First-principles data

HSE06 gives Ca$_4$PoTe$_3$ (space group Pm$\bar{3}$m) (remark: doubtful: it includes the strain energy of another functional's geometry) a ΔH$_{mix}$ relative to CaPo (Fm$\bar{3}$m) and CaTe (Fm$\bar{3}$m) of 4.188 meV/atom.